Calculated properties

Re₂WBa₂O₁₂ (C2/c) by DFT-PBEsol -> magnetic moment 0.00 μB per formula unit
IrFe₃Y₂ (P6₃/mmc) by DFT-r2SCAN -> magnetic moment 6.85 μB per formula unit
SnC₂O₄ (stannous oxalate) (C2/c) by DFT-PBE -> magnetic moment 0.00 μB per formula unit
AlLa₃P (Cmcm) by DFT-r2SCAN -> magnetic moment 1.14 μB per formula unit
BiFeO3 (P4mm) by r2SCAN+U -> magnetic moment 0.00 μB per formula unit
Li2Au3 (P4132) by DFT-r2SCAN -> magnetic moment 0.00 μB per formula unit
Cu₂RbSi (R3̄m) by r2SCAN+rVV10 -> magnetic moment 0.00 μB per formula unit
Ta3Os (P4/mmm) by DFT-PBEsol -> magnetic moment 0.00 μB per formula unit